DFT results

- NbV2N (space group C2/m): PBEsol+DMFT largest lasting moment of a d shell in the paramagnet 0.170 μB, largest instantaneous moment of a d shell 1.815 μB, mass enhancement of the quasiparticles 1.271
- Tl3TmSb2Se6 (space group C2/m): r2SCAN+rVV10 (remark: 4f levels left out) energy above hull 4 meV/atom, density 7.38 g/cm³, formation energy with spin-orbit coupling -0.755 eV/atom
- Sr4Sn4O11 (space group Pm): r2SCAN bulk over shear modulus 1.82, longitudinal sound speed 6.02 km/s, transverse sound speed 3.39 km/s, mean sound speed 3.77 km/s, Debye temperature 466 K, minimum lattice thermal conductivity 1.2 W/(m K)
- Cu2Au2Si (space group Fmm2): r2SCAN wavelength (dip in reflectance) 440 nm, reflectance (dip in reflectance) 55 %